First-principles data

## Ru(0001) on SiC(10−10) (4H structure)
r²SCAN+rVV10 results
remark: this method failed its lab check
work of separation W_sep: 3.58 J/m2
Wad (capped at 2γ_metal): 3.58 J/m2
equilibrium contact angle: 84 degrees

## HfIr3B4 (P63/m), electrons
r²SCAN+SOC results
remark: The undoped crystal's own electrons and holes change the coefficient by 10 μV/K or more up to 10²¹ per cm³ at 300 K, up to 10²¹ at 600 K and up to 10²¹ at 900 K, and the second set's often at heavier doping and lower temperature too. Those values, of which some even have their sign reversed, hang on the overlap, and on giving electrons and holes the same relaxation time. r2SCAN can close a real gap. HSE06 gives these bands no gap
S (300 K, doping 1e+18 cm⁻³): 0 μV/K
S (300 K, doping 1e+19 cm⁻³): 0 μV/K
S (300 K, doping 1e+20 cm⁻³): 1 μV/K
S (300 K, doping 1e+21 cm⁻³): 9 μV/K